First-principles data

LiBeN (P21/c) was studied in r2SCAN, where its bulk over shear modulus equals 1.40, its longitudinal sound speed equals 9.90 km/s, its transverse sound speed equals 5.98 km/s, its mean sound speed equals 6.61 km/s, its Debye temperature equals 969 K and its minimum lattice thermal conductivity equals 2.9 W/(m K). Within r2SCAN, LaHfNbN3 (P21/m) (remark: metallic, and in good metals electrons carry most of the heat) is found to have a bulk over shear modulus of 1.86, a longitudinal sound speed of 6.35 km/s, a transverse sound speed of 3.55 km/s, a mean sound speed of 3.96 km/s, a Debye temperature of 498 K and a minimum lattice thermal conductivity of 1.3 W/(m K). Within r²SCAN+rVV10, Ba4OCl6 (P63mc) is found to have a bulk over shear modulus of 2.70, a longitudinal sound speed of 3.61 km/s, a transverse sound speed of 1.80 km/s, a mean sound speed of 2.02 km/s, a Debye temperature of 195 K and a minimum lattice thermal conductivity of 0.42 W/(m K). C14H15N3O (P21) was studied in r²SCAN+rVV10, where its bulk over shear modulus equals 2.48, its longitudinal sound speed equals 3.85 km/s, its transverse sound speed equals 1.97 km/s, its mean sound speed equals 2.21 km/s, its Debye temperature equals 318 K and its minimum lattice thermal conductivity equals 1.0 W/(m K). Within r2SCAN, V4Cr3Ni (Pmmm) (remark: metallic, and in good metals electrons carry most of the heat) is found to have a bulk over shear modulus of 1.85, a longitudinal sound speed of 6.04 km/s, a transverse sound speed of 3.38 km/s, a mean sound speed of 3.76 km/s, a Debye temperature of 482 K and a minimum lattice thermal conductivity of 1.3 W/(m K). NiPt5Se12 (C2/m) was studied in r²SCAN+rVV10, where its bulk over shear modulus equals 1.75, its longitudinal sound speed equals 3.05 km/s, its transverse sound speed equals 1.74 km/s, its mean sound speed equals 1.93 km/s, its Debye temperature equals 207 K and its minimum lattice thermal conductivity equals 0.47 W/(m K). RbMo6Se7 (R-3) was studied in r2SCAN (remark: metallic, and in good metals electrons carry most of the heat), where its bulk over shear modulus equals 2.43, its longitudinal sound speed equals 2.98 km/s, its transverse sound speed equals 1.54 km/s, its mean sound speed equals 1.72 km/s, its Debye temperature equals 178 K and its minimum lattice thermal conductivity equals 0.40 W/(m K). Within r2SCAN, ScIr5Al4 (P4/mmm) (remark: metallic, and in good metals electrons carry most of the heat) is found to have a bulk over shear modulus of 2.04, a longitudinal sound speed of 5.35 km/s, a transverse sound speed of 2.91 km/s, a mean sound speed of 3.25 km/s, a Debye temperature of 401 K and a minimum lattice thermal conductivity of 1.1 W/(m K).